| compound | space group | functional | result |
|---|---|---|---|
| orthorhombic Y2ScSbO7 | Imma | DFT-r2SCAN | electrons per atom (filled shells, Sb 5p) 1.0; band centre from the valence band top (filled shells, Sb 5p) -4.94 eV; electrons per atom (filled shells, O 2p) 5.0; band centre from the valence band top (filled shells, O 2p) -2.44 eV |
| LaYCuZn | P4mm | DFT-r2SCAN | permittivity at 633 nm (ε1) -2.0; permittivity at 633 nm (ε2) 14 |